First-principles data

Compound, Symmetry, Theory, Result
NaRbN4, I41/amd, r2SCAN, saturation magnetisation μ_0M_s 0.19 T; DOS spin polarization at EF 62 %
La2CuIrO6, P21/m, r²SCAN+U, saturation magnetisation μ_0M_s 0.093 T; DOS spin polarization at EF -86 %
HfAg3Br2F6, C2/m, r2SCAN, saturation magnetisation μ_0M_s 0.050 T; DOS spin polarization at EF -61 %
Sc3MnK3Te8, R-3m, r²SCAN+rVV10, saturation magnetisation μ_0M_s 0.077 T; DOS spin polarization at EF 51 %
CuSr2PoO6, I4/m, r2SCAN, saturation magnetisation μ_0M_s 0.088 T
Ti6MnRh5, Cmmm, r2SCAN, saturation magnetisation μ_0M_s 0.025 T; DOS spin polarization at EF 6 %
BiZnY4, F-43m, r2SCAN, saturation magnetisation μ_0M_s 0.098 T; DOS spin polarization at EF 59 %
Zn2Rh4FeHf, P4/mmm, r2SCAN, saturation magnetisation μ_0M_s 0.45 T; DOS spin polarization at EF 7 %
RuMnCrSb, F-43m, r2SCAN, saturation magnetisation μ_0M_s 0.31 T; DOS spin polarization at EF -72 %
AgCuSnF6, P-31c, r2SCAN, saturation magnetisation μ_0M_s 0.005 T; DOS spin polarization at EF -88 %
NpTl2RbF8, I-4m2, r2SCAN, saturation magnetisation μ_0M_s 0.10 T
Ir3Sc12Br16, P-1, r²SCAN+rVV10, saturation magnetisation μ_0M_s 0.014 T; DOS spin polarization at EF -97 %